Calculated properties

ScRuZn₅ [P4/mmm], at the lattice parameters of ScRuAl₅ by PBEsol+DMFT => electronic heat capacity coefficient γ 11.431 mJ/(mol K²)
BaAl(BO₃)F₂ [P-62c] by r2SCAN meta-GGA => isochoric heat capacity (50 K) 28.0 J/(mol K), isochoric heat capacity (100 K) 62.4 J/(mol K), isochoric heat capacity (200 K) 109.6 J/(mol K), isochoric heat capacity (298 K) 137.6 J/(mol K), isochoric heat capacity (600 K) 175.2 J/(mol K), isochoric heat capacity (1000 K) 188.8 J/(mol K)
Sr2YPt4Ge3 [P-4m2] by r2SCAN meta-GGA => energy above hull 109 meV/atom, cohesive energy 5.14 eV/atom, states at Fermi level 0.40 per eV per atom, unenhanced Sommerfeld coefficient 9.5 mJ/(mol K²), density 9.95 g/cm³, formation energy with spin-orbit coupling -0.903 eV/atom
ZrTiPd14 [P4/mmm] by r2SCAN meta-GGA => energy above hull 34 meV/atom, cohesive energy 4.64 eV/atom, states at Fermi level 0.86 per eV per atom, unenhanced Sommerfeld coefficient 32.6 mJ/(mol K²), density 11.12 g/cm³
NiAmAtO₆ [P312] by r2SCAN+U => energy above hull 99 meV/atom, states at Fermi level 0.03 per eV per atom, unenhanced Sommerfeld coefficient 0.63 mJ/(mol K²), density 8.60 g/cm³, formation energy with spin-orbit coupling -1.416 eV/atom
Cr₃Sn₂Se₆ [C2/m] by r2SCAN meta-GGA => energy above hull 70 meV/atom, cohesive energy 3.55 eV/atom, states at Fermi level 0.32 per eV per atom, unenhanced Sommerfeld coefficient 8.4 mJ/(mol K²), density 5.63 g/cm³, formation energy with spin-orbit coupling -0.618 eV/atom
Sc₃TiNi₈ [R3m] by r2SCAN meta-GGA => energy above hull 39 meV/atom, cohesive energy 4.94 eV/atom, states at Fermi level 0.82 per eV per atom, unenhanced Sommerfeld coefficient 23.2 mJ/(mol K²), density 6.89 g/cm³
D022-ScAl3 [I4/mmm] by r2SCAN meta-GGA => energy above hull 105 meV/atom, cohesive energy 4.08 eV/atom, states at Fermi level 0.47 per eV per atom, unenhanced Sommerfeld coefficient 4.44 mJ/(mol K²), density 2.97 g/cm³; vs experiment: ScAl3 (Pm-3m): density 3.032 g/cm³ (X-ray density)
Ba₃Ag₂Sc₂O₅Te₂ [I4/mmm], temperature: 300 by self-consistent phonons (a learned potential corrected by r2SCAN, on DFT's structure as the potential relaxed it when warm) => vibrational free energy at 300 K by SCPH in a potential corrected to r2SCAN -16.5 meV per atom, vibrational entropy at 300 K by SCPH in a potential corrected to r2SCAN 461 J/(mol K), temperature from which it is stable by SCPH in a potential corrected to r2SCAN 0.0 K, anharmonicity σ, without zero-point motion, at 300 K by SCPH in a potential corrected to r2SCAN 0.26
TiMnSe₈ [P422] by PBEsol+DMFT => electronic heat capacity coefficient γ 12.44 mJ/(mol K²)
BiPd2Te3 [P-3m1] by r2SCAN+rVV10 => energy above hull 22 meV/atom, cohesive energy 3.49 eV/atom, states at Fermi level 0.51 per eV per atom, unenhanced Sommerfeld coefficient 7.20 mJ/(mol K²), density 8.87 g/cm³, formation energy with spin-orbit coupling -0.324 eV/atom
ScFeSi (100) surface [I4/mmm], 5.8 Å thick layer by PBEsol+DMFT => electronic heat capacity coefficient γ 13.707 mJ/(mol K²)
FeGaTeO₆ [P-31c] by r2SCAN+U => vibrational entropy (50 K) 5.4 J/(mol K), vibrational entropy (100 K) 27.0 J/(mol K), vibrational entropy (200 K) 87.3 J/(mol K), vibrational entropy (298 K) 144.0 J/(mol K), vibrational entropy (600 K) 275.4 J/(mol K), vibrational entropy (1000 K) 383.4 J/(mol K)
dhcp Gd [P63/mmc] by r2SCAN meta-GGA => energy above hull 32 meV/atom, cohesive energy 3.99 eV/atom, states at Fermi level 0.64 per eV per atom, unenhanced Sommerfeld coefficient 1.51 mJ/(mol K²), density 7.59 g/cm³; vs experiment: Gd (hcp, P63/mmc): density 7.89 g/cm³ (293 K); Gd (hexagonal, P63/mmc): cohesive energy 4.14 eV per atom; Gd (α, P63/mmc): Sommerfeld coefficient 4.48 mJ/(mol K²)
Mn₂GaS₄ [Fd-3m] by r2SCAN meta-GGA => energy above hull 35 meV/atom, cohesive energy 3.93 eV/atom, states at Fermi level 0.33 per eV per atom, unenhanced Sommerfeld coefficient 5.39 mJ/(mol K²), density 3.84 g/cm³
chalcopyrite MgSiP₂ by PET-OMAD-S (machine-learned potential) => lowest optical phonon at the zone centre (negative if imaginary) 111.7 cm⁻¹, mean linear thermal expansion coefficient at 300 K 3.907 10⁻⁶/K, mean Grüneisen parameter at 300 K 0.506, heat capacity at constant pressure at 300 K 83.68 J/(mol K), entropy at 298.15 K 91.96 J/(mol K)